Computed values

r2SCAN+U predicts that SrV₄O₁₀ [P1̄] has a bulk modulus of 100 GPa.
r2SCAN meta-GGA gives SrRuSn2 [P21/m] an electrons per atom (filled shells, Ru 4d) of 7.7, a band centre from the Fermi level (filled shells, Ru 4d) of -1.87 eV, an electrons per atom (filled shells, Sn 5s) of 1.5, a band centre from the Fermi level (filled shells, Sn 5s) of -7.53 eV, an electrons per atom (filled shells, Sn 5p) of 2.9 and a band centre from the Fermi level (filled shells, Sn 5p) of -2.56 eV.
r2SCAN+U predicts that the (010) surface of Ca2TaMoO6 [P21/c] has a surface energy of 1.58 J/m².
r2SCAN meta-GGA gives Co₂MoGa [P4/mmm] (remark: metallic, and in good metals electrons carry most of the heat) a bulk over shear modulus of 1.66, a longitudinal sound speed of 5.75 km/s, a transverse sound speed of 3.33 km/s, a mean sound speed of 3.69 km/s, a Debye temperature of 474 K and a minimum lattice thermal conductivity of 1.3 W/(m K).
r2SCAN meta-GGA predicts that Hf2ZrO [Pnna] has a nearest neighbours (Hf–O) of 2.26 Å and a nearest neighbours (Zr–O) of 2.31 Å.
r2SCAN meta-GGA predicts that Li₆O(PO₄)Cl [F4̄3m] has a shear modulus of 29.2 GPa, a Young's modulus of 76.2 GPa, a Poisson ratio of 0.31, a density of 2.26 g/cm³, a hydrostatic bulk modulus of 65.6 GPa and a universal anisotropy index of 0.03.
r2SCAN+SOC gives ordered Hg₀.₅Cd₀.₅Te [I4̄2d] (remark: The undoped crystal's own electrons and holes change the coefficient by 10 μV/K or more up to 10¹⁸ per cm³ at 300 K, up to 10¹⁹ at 600 K and up to 10¹⁹ at 900 K, and the second set's often at heavier doping and lower temperature too. Those values, of which some even have their sign reversed, hang on the gap, and on giving electrons and holes the same relaxation time. r2SCAN usually makes a gap too narrow. HSE06 gives these bands a gap of 0.48 eV) a undoped Seebeck coefficient with scattering by density of states (300 K) of -148 μV/K, a undoped Seebeck coefficient with scattering by density of states (600 K) of -73 μV/K and a undoped Seebeck coefficient with scattering by density of states (900 K) of -56 μV/K.
r2SCAN meta-GGA predicts that a (110) slab of NaNb₃O₈ [Ibam] (O termination above O and 2 O, from the bulk band edges) has a surface electron affinity of 5.66 eV.
r2SCAN+rVV10 gives a palladium(001)/barium sulfate (001) stack (remark: this method failed a lab check: a work of adhesion's change between two substrates) a work of separation of 0.62 J/m², a work of adhesion (at most twice the metal's surface energy) of 0.62 J/m² and a contact angle of 135 degrees.
HSE06+SOC gives the In₀.₈₁₂₅Ga₀.₁₈₇₅As₀.₇₅P₀.₂₅–Ga₀.₅In₀.₅As heterointerface, strained to InP (001) an electron barrier from the first layer into the second of 0.028 eV, a hole barrier from the first layer into the second of -0.044 eV, a calculated first layer's gap of 0.668 eV and a calculated second layer's gap of 0.652 eV.
r2SCAN meta-GGA gives SrSnSi3O9 [P-6c2] an energy above hull of 0.0 meV/atom, a cohesive energy of 6.06 eV/atom, a density of 3.85 g/cm³ and a formation energy with spin-orbit coupling of -2.871 eV/atom.
r2SCAN+rVV10 gives Bi₁₄PdBr₁₆ [P1̄] an elastic constant (C44) of 7.1 GPa, an elastic constant (C55) of 6.2 GPa, an elastic constant (C66) of 6.3 GPa, an elastic constant (C14) of 0.1 GPa, an elastic constant (C15) of -0.7 GPa and an elastic constant (C16) of 0.8 GPa.
r2SCAN meta-GGA gives KCu₂F₈ [I422] a states at the Fermi level per eV per atom of its element (Cu 3d) of 1.60 and a states at the Fermi level per eV per atom of its element (F 2p) of 0.88.
r2SCAN+SOC predicts that Cu₃Ir₄Sn₂ [P3̄m1] has a volume of 14.7 Å³ per atom.
r2SCAN meta-GGA gives HgBeSe₂ [I4̄2d] (absolute temperature 300 K) a cubic forces at classical thermal displacements percent of harmonic of 22, a four phonon percent of heat carrying phonons scattering of 26 and a tunnelling percent of conductivity of 8.
HSE06 hybrid DFT predicts that VMoO₅ [P1] has a calculated least direct gap of 2.01 eV. Experiment gives VMoO5 (P4/n) an optical gap of 0.9 eV (direct allowed plot, lower of two edges, photoacoustic spectroscopy).
rev-vdW-DF2 predicts that Ti₂Nb₂Ru [R3̄m] has a volume of 16.4 Å³ per atom.
r2SCAN meta-GGA gives RbCdGe [P2₁/c] a formation energy of -0.08 eV per atom.
GGA-PBEsol gives Ti₃WRu₄ [P4/mmm] a lowest optical phonon at the zone centre (negative if imaginary) of 79.15 cm⁻¹.
r2SCAN meta-GGA gives Ca2CuAu3Al4 [P-4m2] a volume of 19.5 Å³ per atom.
r2SCAN meta-GGA predicts that Cu2As2O7 [C2/m] has a percent change of axes for 1 percent of volume (a) of 0.77, a percent change of axes for 1 percent of volume (b) of 0.13 and a percent change of axes for 1 percent of volume (c) of 0.33.
r2SCAN meta-GGA predicts that AlHf₄N₂S [P6̄m2] has an elastic constant (C11) of 305 GPa, an elastic constant (C12) of 98.4 GPa, an elastic constant (C13) of 122 GPa, an elastic constant (C33) of 303 GPa and an elastic constant (C44) of 137 GPa.
r2SCAN meta-GGA gives Mn₃Pd₇ [Cmmm] a bulk modulus of 156 GPa.
r2SCAN+rVV10 with HSE06 band edges predicts that a P6₃/mmc molybdenum disulfide (0001)/P2₁/m PbTi₃O₇(001) stack has a valence offset (film less substrate) of 1.13 eV and a conduction offset (film less substrate) of -0.71 eV.
r2SCAN+rVV10, against HSE06's band edges predicts that an interstitial hydrogen atom (Hᵢ) in TeSe₃ [P3₁21] has a defect's donor level, below the conduction-band bottom of 0.48 eV, a defect's acceptor level, above the valence-band top of 0.70 eV, a defect's deepest level, from the nearer band edge of 0.48 eV and a formation energy of interstitial H⁺ at the valence-band top of 0.84 eV.
r2SCAN shifted to the HSE06 gap gives Sr₃MgSi₂O₈ [C2/c] a refractive index at long wavelengths of 1.72, an electronic permittivity of 2.94, a refractive index at 589 nm of 1.73, a birefringence at long wavelengths of 0.019, a birefringence at 589 nm of 0.019 and a Abbe number of 65.
r2SCAN meta-GGA gives Hf₂CuAl₃ [R3̄m] a resistivity times mean free path along worst axis of 15.3 ×10⁻¹⁶ Ω m² and a spin polarisation of current of -11 %.
r2SCAN meta-GGA predicts that V₂Rh₃Ir₃ [Pmmm] has a reflectance (450 nm) of 76 %, a reflectance (550 nm) of 72 %, a reflectance (633 nm) of 70 % and a reflectance (650 nm) of 69 %.
r2SCAN meta-GGA predicts that La₂Mo₃O₁₂ [P4̄2₁m] has a refractive indices for light polarised (across c) of 1.765 and a refractive indices for light polarised (along c) of 1.813.
r2SCAN meta-GGA predicts that A15 V₃Sb (remark: metallic, and in good metals electrons carry most of the heat) has an electronic thermal conductivity by Wiedemann Franz at 300 K of 5.9 W/(m K), a bulk over shear modulus of 2.17, a longitudinal sound speed of 6.26 km/s, a transverse sound speed of 3.34 km/s, a mean sound speed of 3.73 km/s, a Debye temperature of 453 K and a minimum lattice thermal conductivity of 1.2 W/(m K).
PET-OMat-S (machine-learned potential) gives Ta4CuGa [I422] a lowest optical phonon at the zone centre (negative if imaginary) of 76.01 cm⁻¹.
HSE06 hybrid DFT gives MnInCrO₄ [Imma] a sizes of the largest moments within atomic spheres (Mn) of 4.08 μB and a sizes of the largest moments within atomic spheres (Cr) of 2.50 μB.